compound & symmetry & functional & remark & total magnetic moment [μB per formula unit] \\
\hline
LaBi2CuO4Br2 & I-4m2 & hybrid DFT (HSE06) & - & 0.00 \\
Sc3FeSe6 & R-3 & hybrid DFT (HSE06) & doubtful: the run may have ended in a false, metastable or unconverged electronic or spin state; another spin order may be lower & 4.0 \\
Fe3AlB & Pm-3m & DFT-PBEsol & another spin order may be lower & 4.05 \\
CrMn2Pt9 & P4/mmm & DFT (r2SCAN) & - & 0.00 \\
RbCuFeF5 & Imma & PBE+U & another spin order may be lower & 5.00 \\
Hf3NiSi3 & C2/m & DFT (r2SCAN) & - & 0.00 \\
Ir6Ge & Pmc21 & DFT (r2SCAN) & - & 0.00 \\
Ti2Zn3Si & P-1 & DFT (r2SCAN) & the magnetic order is undecided & 1.28 \\